Computed values

MgHfRhGa [F$\bar{4}$3m] / HSE06 hybrid DFT / volume of the conventional unit cell (16 atoms) 268.1 Å³
Al$_2$InGa$_3$As$_2$Sb$_4$ [C2] / SevenNet-l3i5 (machine-learned potential) / volume of the conventional unit cell (Z = 2) 559.3 Å³ / volume per atom 23.31 Å³
SrHfO$_3$ (strontium hafnate) [Pnma] / PBE0 / volume of the conventional unit cell (Z = 4) 273.0 Å³
CaCuSb [P6$_3$/mmc] / GAM / volume of the conventional unit cell 146.3 Å³ / number of atoms in the cell 6